DFT results

When NiAs-type CrSb [P63/mmc] is calculated with MACE-MPA-0 (machine-learned potential), the unit cell volume (Z = 2) is 84.92 Å³.
When Nb3Te2Se4 [P1] is calculated with LDA, the unit cell volume is 199.7 Å³, the number of formula units Z is 1 and the volume per atom is 22.19 Å³.
We ran r2SCAN on Mg5InGa4 [P4/mmm] and found that its unit cell volume is 195.1 Å³, its number of atoms in the cell is 10 and its volume per atom is 19.51 Å³.
We ran r2SCAN on PdNbO4 [P2/c] and found that its unit cell volume is 137.0 Å³ and its number of atoms in the cell is 12.
When HfZr4N5 [I4/m] is calculated with r2SCAN, the unit cell volume is 239.4 Å³, the number of formula units Z is 2 and the volume per atom is 11.97 Å³.
When Ni4AgCu [Amm2] is calculated with PBEsol, the unit cell volume is 139.5 Å³ and the number of formula units Z is 2.
When Sc5OsTl3 [P63/mcm] is calculated with r2SCAN, the unit cell volume (Z = 2) is 403.0 Å³.
When Na3Pb2 [Cmmm] is calculated with PET-MAD-S 1.6 (machine-learned potential), the unit cell volume (10 atoms) is 308.3 Å³.
We ran PBEsol on MnTa2O6 [P42/mnm] and found that its unit cell volume is 209.1 Å³ and its number of formula units Z is 2.
We ran PBEsol on Pt4Ni4Ge3Si5 [Pm] and found that its unit cell volume is 222.2 Å³ and its number of formula units Z is 1.
When PbGeO4 [I41/a] is calculated with r2SCAN, the unit cell volume is 271.2 Å³ and the number of formula units Z is 4.
We ran r2SCAN on Sc5Ru4Al [P4/mmm] and found that its unit cell volume is 169.6 Å³ and its number of formula units Z is 1.